Computed values

compound & space group & method & result \\
\hline
Mg3IrO6 & #206 & HSE & conventional cell volume (Z = 8) 850.4 Å³ \\
CeRu2Al5 & Immm & GGA-PBE & cell volume V 283.0 Å³; number of atoms in the cell 16 \\
MgCd3HgTe5 & Cm & PET-OMat-S (machine-learned potential) & unit-cell volume 721.6 Å³; number of formula units Z 2; volume per atom 36.08 Å³ \\
Hf6Ga2N & #225 & r²SCAN & cell volume V 654.6 Å³; number of atoms in the cell 36 \\
CaPt2GeSi & #129 & r²SCAN & unit cell volume (Z = 2) 180.6 Å³ \\
Ag2SeO4 & #70 & r2SCAN+rVV10 & unit cell volume (56 atoms) 777.8 Å³ \\
Fe2ZrSi2 & #139 & GGA-PBEsol & cell volume (Z = 2) 135.1 Å³; volume per atom 13.51 Å³ \\
GaF3 & R-3c & OFR2 & unit cell volume (hexagonal axes, 24 atoms) 272.9 Å³ \\